[r2SCAN meta-GGA] LaOSe (I4/mmm): electron DOS effective mass = 0.64 m_e, effective density of states for electrons at T = 300 K = 1.3e+19 cm^-3, energy offset of the second conduction band from the first = 1.18 eV, hole mass = 0.90 m_e, m*_DOS,h = 1.6 m_e, effective valence band density of states (300 K) = 5.3e+19 cm^-3
[r2SCAN+rVV10] C19H12INO (P21): electron DOS effective mass = 6.6 m_e, effective density of states for electrons at T = 300 K = 4.3e+20 cm^-3, energy offset of the second conduction band from the first = 0.00 eV, hole mass = 13 m_e, m*_DOS,h = 14 m_e, effective valence band density of states (300 K) = 1.4e+21 cm^-3
[r2SCAN+rVV10] C2H8N4O6Zn (P-1): electron DOS effective mass = 12 m_e, effective density of states for electrons at T = 300 K = 1e+21 cm^-3, energy offset of the second conduction band from the first = 0.14 eV, hole mass = 13 m_e, m*_DOS,h = 15 m_e, effective valence band density of states (300 K) = 1.5e+21 cm^-3
[r2SCAN meta-GGA] CoZr6Cl15 (Im-3m): electron DOS effective mass = 3.6 m_e, effective density of states for electrons at T = 300 K = 1.7e+20 cm^-3, energy offset of the second conduction band from the first = 0.00 eV, hole mass = 1.1 m_e, m*_DOS,h = 2.3 m_e, effective valence band density of states (300 K) = 8.8e+19 cm^-3
[r2SCAN+rVV10] orthorhombic Rh2PdCs2S4 (Fmmm): electron DOS effective mass = 6.9 m_e, effective density of states for electrons at T = 300 K = 4.5e+20 cm^-3, E(next same-spin CB) − E(lowest CB) = 0.02 eV, hole mass = 2.2 m_e, m*_DOS,h = 4.2 m_e, effective valence band density of states (300 K) = 2.1e+20 cm^-3
[r2SCAN+rVV10] tetragonal HfRa2Se2S2 (I4/mmm): electron DOS effective mass = 0.96 m_e, effective density of states for electrons at T = 300 K = 2.4e+19 cm^-3, energy offset of the second conduction band from the first = 0.82 eV, hole mass = 0.97 m_e, m*_DOS,h = 2.7 m_e, effective valence band density of states (300 K) = 1.1e+20 cm^-3
[r2SCAN meta-GGA] orthorhombic La2H3P3O9 (Pnma): electron DOS effective mass = 38 m_e, effective density of states for electrons at T = 300 K = 6e+21 cm^-3, energy offset of the second conduction band from the first = 0.00 eV, hole mass = 5.1 m_e, m*_DOS,h = 7.9 m_e, effective valence band density of states (300 K) = 5.5e+20 cm^-3
[r2SCAN meta-GGA] triclinic CsH2ClF8 (P-1): electron DOS effective mass = 10 m_e, effective density of states for electrons at T = 300 K = 7.9e+20 cm^-3, energy offset of the second conduction band from the first = 0.68 eV, hole mass = 22 m_e, m*_DOS,h = 20 m_e, effective valence band density of states (300 K) = 2.3e+21 cm^-3